Simulation summary

Ru<sub>2</sub>RhNi<sub>2</sub>Ga<sub>5</sub> (R-3m, rhombohedral)
functional: PET-OMat-S (machine-learned potential)
volume of the conventional unit cell (hexagonal axes): 400.9 Å³
number of atoms in the cell: 30

Hf<sub>4</sub>Zr<sub>2</sub>N<sub>5</sub> (C2/m, monoclinic)
functional: DFT (r2SCAN)
volume of the conventional unit cell (Z = 2): 281.4 Å³
volume per atom: 12.79 Å³

CsNaNi2H6 (P63/mmc)
functional: DFT (r2SCAN)
volume of the conventional unit cell: 223.8 Å³
number of atoms in the cell: 20

TaPtAl (I4mm, tetragonal)
functional: HSE03
volume of the conventional unit cell: 92.86 Å³
number of atoms in the cell: 6
volume per atom: 15.48 Å³

Mo5WAl8 (Amm2)
functional: DFT (PBEsol)
volume of the conventional unit cell: 422.5 Å³
number of atoms in the cell: 28

SrAuSi (P2<sub>1</sub>3, cubic)
functional: DFT (r2SCAN)
volume of the conventional unit cell (Z = 4): 292.7 Å³

RhPt<sub>2</sub>P<sub>6</sub> (Pbca, orthorhombic)
functional: DFT (r2SCAN)
volume of the conventional unit cell: 558.7 Å³
number of formula units Z: 4

yttrium niobate (P2<sub>1</sub>, monoclinic)
functional: MACE-MPA-0 (machine-learned potential)
volume of the conventional unit cell: 150.4 Å³
number of formula units Z: 2

Y<sub>2</sub>CuAl<sub>3</sub> (Cm, monoclinic)
functional: MACE-MPA-0 (machine-learned potential)
volume of the conventional unit cell: 245.4 Å³
number of atoms in the cell: 12

Hf2ZnC (P63/mmc)
functional: DFT (r2SCAN)
volume of the conventional unit cell (8 atoms): 130.4 Å³

Ba2ZrS4 (I4/mmm)
functional: vdW-DF2
volume of the conventional unit cell (14 atoms): 416.5 Å³

Y<sub>4</sub>PNS<sub>2</sub> (P2/m, monoclinic)
functional: vdW-DF
volume of the conventional unit cell: 165.8 Å³
number of formula units Z: 1

CoNi (Pmma, orthorhombic)
functional: DFT (r2SCAN)
volume of the conventional unit cell (4 atoms): 42.52 Å³

Pb<sub>4</sub>V<sub>2</sub>O<sub>4</sub>(Se<sub>2</sub>O<sub>5</sub>)(SeO<sub>3</sub>)<sub>4</sub> (Fdd2, orthorhombic)
functional: HSEsol
volume of the conventional unit cell: 3947 Å³
number of formula units Z: 8

orthorhombic calcium zirconate (Pnma, orthorhombic)
functional: PBE+D3
volume of the conventional unit cell: 257.4 Å³
number of formula units Z: 4

GeSb6Te10 (R-3m)
functional: r2SCAN+rVV10
volume of the conventional unit cell (hexagonal axes, 51 atoms): 1633 Å³

RhAg<sub>2</sub>Ga (P4/mmm, tetragonal)
functional: AM05
volume of the conventional unit cell: 60.41 Å³
number of formula units Z: 1

lithium orthotellurate (R-3, rhombohedral)
functional: PET-MAD-S 1.6 (machine-learned potential)
volume of the conventional unit cell (hexagonal axes): 374.5 Å³
number of atoms in the cell: 39

Sr<sub>2</sub>La<sub>3</sub>Cr<sub>2</sub>Ti<sub>2</sub>N<sub>10</sub> (I4/mmm, tetragonal)
functional: DFT (r2SCAN)
volume of the conventional unit cell (Z = 2): 528.2 Å³

cubic lithium bismuthide
functional: PET-OMat-S (machine-learned potential)
volume of the conventional unit cell: 304.0 Å³
number of atoms in the cell: 16

ordered Cd<sub>0.8</sub>Zn<sub>0.2</sub>O (R3m, rhombohedral)
functional: DFT (r2SCAN)
volume of the conventional unit cell (hexagonal axes, 30 atoms): 460.2 Å³

Hf2WB2 (P4/mbm)
functional: DFT (r2SCAN)
volume of the conventional unit cell (Z = 2): 133.3 Å³

K<sub>2</sub>PdSb<sub>2</sub> (Cmcm, orthorhombic)
functional: r2SCAN+rVV10
volume of the conventional unit cell: 677.8 Å³
number of atoms in the cell: 20
volume per atom: 33.89 Å³

LaYSc<sub>2</sub>O<sub>6</sub> (P4/mmm, tetragonal)
functional: DFT (PBEsol)
volume of the conventional unit cell: 127.6 Å³
number of formula units Z: 1